We ran r²SCAN+rVV10 with HSE06 band edges on SiC2N4 (111) with a SiS2 (100) overlayer and found that its ΔE_v (SiS2 relative to SiC2N4) is 0.60 eV and its ΔE_c (SiS2 relative to SiC2N4) is -1.09 eV. When cubic GeTe (100) with a B6O (10-11) overlayer is calculated with r²SCAN+rVV10 with HSE06 band edges, the ΔE_v (B6O relative to GeTe) is -1.22 eV and the ΔE_c (B6O relative to GeTe) is 1.31 eV. When GdTaO4 (11-1) with a CaO (100) overlayer is calculated with r²SCAN+rVV10 with HSE06 band edges (remark: 4f levels left out), the ΔE_v (CaO relative to GdTaO4) is 0.567 eV and the ΔE_c (CaO relative to GdTaO4) is 0.276 eV. We ran r²SCAN+rVV10 with HSE06 band edges on cubic ZnS (110) with an InAs (110) overlayer and found that its ΔE_v (InAs relative to ZnS) is 1.41 eV and its ΔE_c (InAs relative to ZnS) is -1.70 eV. We ran r²SCAN+rVV10 with HSE06 band edges on P42/nmc HfO2(001) on Pa-3 RuS2(100) and found that its ΔE_v (HfO2 relative to RuS2) is -2.41 eV and its ΔE_c (HfO2 relative to RuS2) is 2.14 eV. We ran r²SCAN+rVV10 with HSE06 band edges on InSb (110) with a CuAlS2 (110) overlayer and found that its ΔE_v (CuAlS2 relative to InSb) is -1.07 eV and its ΔE_c (CuAlS2 relative to InSb) is 1.97 eV. We ran r²SCAN+rVV10 with HSE06 band edges on ZnAl2S4 (100) with a CaBr2 (100) overlayer and found that its ΔE_v (CaBr2 relative to ZnAl2S4) is -0.67 eV and its ΔE_c (CaBr2 relative to ZnAl2S4) is 1.80 eV. We ran r²SCAN+rVV10 on F-43m GaP(110) on P-4m2 AlInP2(100) [zincblende (110)] (remark: not checked against measurements) and found that its ΔE_v (GaP relative to AlInP2) is 0.10 eV and its ΔE_c (GaP relative to AlInP2) is 0.07 eV. We ran r²SCAN+rVV10 with HSE06 band edges on P63/mmc MnTe(0001) on P-3m1 La2O2Se(0001) and found that its ΔE_v (MnTe relative to La2O2Se) is -0.52 eV and its ΔE_c (MnTe relative to La2O2Se) is -2.72 eV. We ran r²SCAN+rVV10 with HSE06 band edges on cubic PbTiO3 (110) with a MgAl2O4 (110) overlayer, lattice match 2 and found that its ΔE_v (MgAl2O4 relative to PbTiO3) is -0.864 eV and its ΔE_c (MgAl2O4 relative to PbTiO3) is 3.70 eV. When the interface of MoTe2 with CdTe is measured, the valence band offset is 0.03 eV (MoTe2's edge is the higher, CdTe(111) film on MoTe2(0001), photoemission). When hexagonal MoTe2 (0001) with a CdTe (111)B overlayer is calculated with r²SCAN+rVV10 with HSE06 band edges, the ΔE_v (CdTe relative to MoTe2) is 0.324 eV and the ΔE_c (CdTe relative to MoTe2) is 0.407 eV. We ran r²SCAN+rVV10 on F-43m BeTe(110) on I-42d AgInS2(110) (remark: not checked against measurements) and found that its ΔE_v (BeTe relative to AgInS2) is 0.67 eV and its ΔE_c (BeTe relative to AgInS2) is 1.92 eV. When CuInS2 (110) with a hexagonal Si3N4 (10-10) overlayer is calculated with r²SCAN+rVV10 with HSE06 band edges, the ΔE_v (Si3N4 relative to CuInS2) is -1.18 eV and the ΔE_c (Si3N4 relative to CuInS2) is 3.42 eV. We ran r²SCAN+rVV10 with HSE06 band edges on WS2 (0001) with a BaBr2 (001) overlayer, lattice match 2 and found that its ΔE_v (BaBr2 relative to WS2) is -0.906 eV and its ΔE_c (BaBr2 relative to WS2) is 2.78 eV. When AgGaTe2 (110) with a GaSb (110) overlayer is calculated with HSE (remark: not checked against measurements), the ΔE_v (GaSb relative to AgGaTe2) is 0.52 eV and the ΔE_c (GaSb relative to AgGaTe2) is 0.10 eV. When KH (110) with a Bi2Se3 (0001) overlayer is calculated with r²SCAN+rVV10 with HSE06 band edges, the ΔE_v (Bi2Se3 relative to KH) is -0.19 eV. When AlP (100) with a ZnSiAs2 (100) overlayer, lattice match 2 is calculated with HSE (remark: not checked against measurements), the ΔE_v (ZnSiAs2 relative to AlP) is 0.92 eV and the ΔE_c (ZnSiAs2 relative to AlP) is 0.35 eV. We ran r²SCAN+rVV10 with HSE06 band edges on tetragonal GeO2 (100) with a CaO2 (001) overlayer, lattice match 2 and found that its ΔE_v (CaO2 relative to GeO2) is 2.90 eV and its ΔE_c (CaO2 relative to GeO2) is 4.26 eV. We ran r²SCAN+rVV10 with HSE06 band edges on Cu3PSe4 (110) with a Be2C (111) overlayer and found that its ΔE_v (Be2C relative to Cu3PSe4) is 0.56 eV and its ΔE_c (Be2C relative to Cu3PSe4) is 1.40 eV. When Se (10-10) with a RbTbSe2 (0001) overlayer is calculated with r²SCAN+rVV10 with HSE06 band edges (remark: 4f levels left out), the ΔE_v (RbTbSe2 relative to Se) is 1.44 eV and the ΔE_c (RbTbSe2 relative to Se) is 2.41 eV. We ran r²SCAN+rVV10 with HSE06 band edges on ZnGeP2 (100) with a Lu2WO6 (100) overlayer and found that its ΔE_v (Lu2WO6 relative to ZnGeP2) is -3.17 eV and its ΔE_c (Lu2WO6 relative to ZnGeP2) is -0.29 eV. We ran r²SCAN+rVV10 with HSE06 band edges on SiO2 (101) (P41212) with a MgCN2 (01-12) overlayer, lattice match 2 and found that its ΔE_v (MgCN2 relative to SiO2) is 1.71 eV and its ΔE_c (MgCN2 relative to SiO2) is -0.815 eV. We ran r²SCAN+rVV10 with HSE06 band edges on AlP (110) with a GaAs (110) overlayer and found that its ΔE_v (GaAs relative to AlP) is 1.20 eV and its ΔE_c (GaAs relative to AlP) is 0.24 eV. We ran r²SCAN+rVV10 with HSE06 band edges on C2/c Y2GeO5(20-1) on P21/c La2SiO5(010) and found that its ΔE_v (Y2GeO5 relative to La2SiO5) is -0.251 eV and its ΔE_c (Y2GeO5 relative to La2SiO5) is -0.631 eV. When InGaAs2 (001) [zincblende (100)] with a cubic CdS (100) overlayer, lattice match 4 is calculated with r²SCAN+rVV10 (remark: not checked against measurements), the ΔE_v (CdS relative to InGaAs2) is -0.99 eV and the ΔE_c (CdS relative to InGaAs2) is 0.29 eV. When TiCoSb (100) with a ThOSe (001) overlayer is calculated with r²SCAN+rVV10 with HSE06 band edges, the ΔE_v (ThOSe relative to TiCoSb) is -0.70 eV and the ΔE_c (ThOSe relative to TiCoSb) is -0.78 eV. We ran r²SCAN+rVV10 with HSE06 band edges on RbTmO2 (0001) with a WSe2 (0001) overlayer (remark: 4f levels left out) and found that its ΔE_v (WSe2 relative to RbTmO2) is -0.554 eV and its ΔE_c (WSe2 relative to RbTmO2) is -4.26 eV. We ran r²SCAN+rVV10 with HSE06 band edges on tetragonal HfO2 (100) with a LiAlSi (110) overlayer and found that its ΔE_v (LiAlSi relative to HfO2) is 4.47 eV and its ΔE_c (LiAlSi relative to HfO2) is -1.37 eV. We ran r²SCAN+rVV10 with HSE06 band edges on Bi2O2Se (112) with a LiF (100) overlayer and found that its ΔE_v (LiF relative to Bi2O2Se) is -4.44 eV and its ΔE_c (LiF relative to Bi2O2Se) is 6.46 eV. We ran r²SCAN+rVV10 with HSE06 band edges on MgO (100) with a KO (010) overlayer and found that its ΔE_v (KO relative to MgO) is 1.14 eV and its ΔE_c (KO relative to MgO) is -1.31 eV. We ran r²SCAN+rVV10 with HSE06 band edges on Pm-3m TlBr(100) on I-42m Cu2CdSiTe4(001) and found that its ΔE_v (TlBr relative to Cu2CdSiTe4) is -0.35 eV. We ran r²SCAN+rVV10 with HSE06 band edges on BaSe3 (001) with a CaO (100) overlayer and found that its ΔE_v (CaO relative to BaSe3) is 0.853 eV and its ΔE_c (CaO relative to BaSe3) is 4.31 eV.